Crystal; Symmetry; Theory; Result
LiZrSe2; P-3m1; DFT (PBEsol); "cell volume V 77.52 Å³; number of formula units Z 1"
monoclinic InTaO4; -; MACE-MPA-0 (machine-learned potential); "cell volume V 150.5 Å³; number of atoms in the cell 12"